Within r²SCAN, Ba3Pt4Zn2In2 (P-3m1) is found to have an average Bader volume of Ba of 26.9 Å³, an average Bader volume of Pt of 32.1 Å³, an average Bader volume of Zn of 19.4 Å³ and an average Bader volume of In of 21.7 Å³.
Within r²SCAN, Cu3PtRh (C2/m) is found to have an average Bader volume of Rh of 14.6 Å³, an average Bader volume of Pt of 16.2 Å³ and an average Bader volume of Cu of 11.2 Å³.
C6H16I2N2Pd (C2/c) was studied in r2SCAN+rVV10, where its average Bader volume of N equals 8.2 Å³, its average Bader volume of H equals 6.4 Å³, its average Bader volume of Pd equals 19.9 Å³, its average Bader volume of C equals 8.4 Å³ and its average Bader volume of I equals 47.8 Å³.
Al7Cu2Ca3 (R-3m) was studied in r²SCAN, where its average Bader volume of Ca equals 14.3 Å³, its average Bader volume of Cu equals 23.1 Å³ and its average Bader volume of Al equals 19.9 Å³.
Within r²SCAN, SnFr2O3 (Cmcm) is found to have an average Bader volume of Fr of 35.8 Å³, an average Bader volume of Sn of 12.3 Å³ and an average Bader volume of O of 17.1 Å³.
Within r²SCAN, Rh2Mg3P2 (Pbcm) is found to have an average Bader volume of Mg of 6.1 Å³, an average Bader volume of Rh of 24.4 Å³ and an average Bader volume of P of 23.4 Å³.
Within r²SCAN, LaPO4 (Cmcm) is found to have an average Bader volume of La of 18.3 Å³, an average Bader volume of P of 2.8 Å³ and an average Bader volume of O of 15.7 Å³.
AgY2Se (Cmcm) was studied in r²SCAN, where its average Bader volume of Y equals 17.1 Å³, its average Bader volume of Ag equals 31.9 Å³ and its average Bader volume of Se equals 32.0 Å³.
BiRh2Sb (P2_1/c) was studied in r²SCAN, where its average Bader volume of Rh equals 18.4 Å³, its average Bader volume of Bi equals 23.0 Å³ and its average Bader volume of Sb equals 20.4 Å³.
Within r²SCAN, Pt2Pd3 (I4/mmm) is found to have an average Bader volume of Pd of 14.3 Å³ and an average Bader volume of Pt of 16.3 Å³.
Within r²SCAN, Ga7RhBa2 (P-4m2) is found to have an average Bader volume of Ba of 25.6 Å³, an average Bader volume of Rh of 22.9 Å³ and an average Bader volume of Ga of 20.5 Å³.
Nb6BiS8 (P-3) was studied in r²SCAN, where its average Bader volume of Bi equals 29.4 Å³, its average Bader volume of Nb equals 13.3 Å³ and its average Bader volume of S equals 20.5 Å³.
Within r²SCAN, Fe3ScB4 (Cmcm) is found to have an average Bader volume of Sc of 9.1 Å³, an average Bader volume of Fe of 10.1 Å³ and an average Bader volume of B of 8.0 Å³.
Within r²SCAN, Co9Ge4B2 (I-42m) is found to have an average Bader volume of Co of 10.4 Å³, an average Bader volume of Ge of 13.2 Å³ and an average Bader volume of B of 7.0 Å³.
AuBiO3 (Cmcm) was studied in r²SCAN, where its average Bader volume of Bi equals 18.1 Å³, its average Bader volume of Au equals 18.5 Å³ and its average Bader volume of O equals 13.0 Å³.
Sn2AlAu5 (C2/m) was studied in r²SCAN, where its average Bader volume of Au equals 23.1 Å³, its average Bader volume of Al equals 7.8 Å³ and its average Bader volume of Sn equals 20.0 Å³.
AlPdIrZr (F-43m) was studied in r²SCAN, where its average Bader volume of Zr equals 12.1 Å³, its average Bader volume of Ir equals 25.7 Å³, its average Bader volume of Pd equals 19.2 Å³ and its average Bader volume of Al equals 7.8 Å³.
Within r²SCAN, AlIrCoFe (F-43m) is found to have an average Bader volume of Fe of 10.0 Å³, an average Bader volume of Co of 12.8 Å³, an average Bader volume of Ir of 23.1 Å³ and an average Bader volume of Al of 4.8 Å³.
Within r²SCAN, Ga3Ni12Ta (P4/mmm) is found to have an average Bader volume of Ta of 12.1 Å³, an average Bader volume of Ni of 11.3 Å³ and an average Bader volume of Ga of 11.1 Å³.
La3CoBi (Pm) was studied in r2SCAN+rVV10, where its average Bader volume of La equals 27.1 Å³, its average Bader volume of Co equals 23.2 Å³ and its average Bader volume of Bi equals 43.6 Å³.
IrNi (Pmma) was studied in r²SCAN, where its average Bader volume of Ni equals 9.5 Å³ and its average Bader volume of Ir equals 15.4 Å³.
ZnAg5 (R-3c) was studied in r²SCAN, where its average Bader volume of Ag equals 17.3 Å³ and its average Bader volume of Zn equals 14.0 Å³.
Within r2SCAN+rVV10, K10Po4Se (I4/m) is found to have an average Bader volume of K of 26.0 Å³, an average Bader volume of Po of 77.3 Å³ and an average Bader volume of Se of 59.0 Å³.
Within r²SCAN, SnPd2Ca (R-3m) is found to have an average Bader volume of Ca of 13.9 Å³, an average Bader volume of Pd of 23.6 Å³ and an average Bader volume of Sn of 24.0 Å³.